{"formula": "hexagonal CoGaAl2", "sg": "P63/mmc", "xc": "DFT-r2SCAN", "unit-cell volume [Å³]": 110.4, "number of formula units Z": 2}
{"formula": "La4Ge4O5N6", "sg": "P213", "xc": "DFT-PBEsol", "unit-cell volume (Z = 4) [Å³]": 1155, "volume per atom [Å³]": 15.20}
{"formula": "Cu4Zn4Al", "sg": "I4/mmm", "xc": "DFT-r2SCAN", "unit-cell volume [Å³]": 229.9, "number of atoms in the cell": 18, "volume per atom [Å³]": 12.77}
{"formula": "trigonal HfNbCGe", "sg": "P-3m1", "xc": "DFT-PBEsol", "unit-cell volume [Å³]": 118.3, "number of formula units Z": 2, "volume per atom [Å³]": 14.79}
{"formula": "αII-VO(PO4)", "xc": "DFT-r2SCAN", "unit-cell volume (Z = 2) [Å³]": 159.5}
{"formula": "ZrAgPdAl", "sg": "F-43m", "xc": "DFT-r2SCAN", "unit-cell volume (16 atoms) [Å³]": 275.3, "volume per atom [Å³]": 17.20}
{"formula": "monoclinic Y5S6", "sg": "C2/m", "xc": "PET-OMat-S (machine-learned potential)", "unit-cell volume [Å³]": 503.0, "number of atoms in the cell": 22, "volume per atom [Å³]": 22.86}
{"formula": "ZrTi5Sn2", "sg": "I4/mmm", "xc": "DFT-HSE06", "unit-cell volume [Å³]": 297.3, "number of formula units Z": 2, "volume per atom [Å³]": 18.58}
{"formula": "triclinic Na4Ni5O10", "sg": "P-1", "xc": "r²SCAN+U", "unit-cell volume [Å³]": 192.8, "number of formula units Z": 1, "volume per atom [Å³]": 10.15}
{"formula": "CoAl2B6", "sg": "R-3m", "xc": "MACE-MPA-0 (machine-learned potential)", "remark": "not the ground state", "unit-cell volume (hexagonal axes) [Å³]": 218.9, "number of atoms in the cell": 27}
{"formula": "AgCuZn2Au2Si2Te8", "sg": "P1", "xc": "DFT-r2SCAN", "unit-cell volume [Å³]": 458.2, "number of formula units Z": 1, "volume per atom [Å³]": 28.64}
{"formula": "monoclinic Sr2LaTaO6", "sg": "C2/m", "xc": "MACE-MPA-0 (machine-learned potential)", "unit-cell volume (Z = 2) [Å³]": 311.2, "volume per atom [Å³]": 15.56}
{"formula": "tetragonal Mn2PtNi3", "sg": "P4/mmm", "xc": "PET-OMat-S (machine-learned potential)", "unit-cell volume (Z = 1) [Å³]": 74.96}
{"formula": "tetragonal Cd3P2", "xc": "LAK", "unit-cell volume (Z = 8) [Å³]": 1004, "volume per atom [Å³]": 25.09}
{"formula": "rhombohedral ordered Sn0.0625Ge0.1875Si0.75", "sg": "R3m", "xc": "DFT-r2SCAN", "unit-cell volume (hexagonal axes, 48 atoms) [Å³]": 1026}
{"formula": "tetragonal PdNiCuGa", "sg": "I-4m2", "xc": "HSE12", "unit-cell volume (8 atoms) [Å³]": 101.3}
{"formula": "rhombohedral CaPS3", "sg": "R-3", "xc": "PET-MAD-S 1.6+D3(BJ) (machine-learned potential)", "unit-cell volume (hexagonal axes) [Å³]": 697.7, "number of formula units Z": 6}
{"formula": "trigonal TmCu3I3Cl3", "sg": "P31m", "xc": "DFT-r2SCAN", "unit-cell volume [Å³]": 591.8, "number of formula units Z": 2}
{"formula": "trigonal Mg2SiSe4", "sg": "P-3m1", "xc": "AM05", "unit-cell volume [Å³]": 326.8, "number of formula units Z": 2}
{"formula": "trigonal SnSiC2", "sg": "P3m1", "xc": "DFT-PBEsol", "unit-cell volume [Å³]": 156.8, "number of formula units Z": 3, "volume per atom [Å³]": 13.07}
{"formula": "tetragonal AlTaO4", "sg": "P-4m2", "xc": "DFT-r2SCAN", "unit-cell volume [Å³]": 59.00, "number of formula units Z": 1}
{"formula": "monoclinic CdMg4S2Te3", "sg": "Cm", "xc": "r²SCAN+rVV10", "unit-cell volume (20 atoms) [Å³]": 578.0, "volume per atom [Å³]": 28.90}
{"formula": "orthorhombic NbW", "sg": "Cmmm", "xc": "DFT-PBE", "unit-cell volume (Z = 2) [Å³]": 67.74}
{"formula": "trigonal HfMoO4(SeO3)", "sg": "P3", "xc": "DFT-r2SCAN", "unit-cell volume (10 atoms) [Å³]": 181.9, "volume per atom [Å³]": 18.19}